| formula | space group | theory | result |
|---|---|---|---|
| hexagonal cupric selenide | - | MACE-MPA-0 (machine-learned potential) | unit cell volume (12 atoms) 247.0 Å³ |
| Sn6SiO8 | F-43m | DFT-r2SCAN | unit cell volume 1111 Å³; number of formula units Z 4 |
| NbMoSe4 (niobium molybdenum selenide) | Cm | optB86b-vdW | volume of the unit cell (Z = 4) 501.1 Å³ |
| MgPt6Bi intermetallic | P4/mmm | DFT-r2SCAN | volume of the conventional unit cell 130.6 Å³; number of formula units Z 1 |
| Ge3La2S6 | R3m | r2SCAN+rVV10 | cell volume V (hexagonal axes, 33 atoms) 811.7 Å³ |
| Cs2NaInCl6 | Fm-3m | DFT-PBEsol | volume of the unit cell 1156 Å³; number of formula units Z 4; volume per atom 28.90 Å³ |
| Na2KSbSe3S | Cm | DFT-r2SCAN | unit-cell volume 451.7 Å³; number of atoms in the cell 16; volume per atom 28.23 Å³ |
| V7SiO20 | P-1 | r2SCAN+U | unit cell volume (56 atoms) 816.5 Å³ |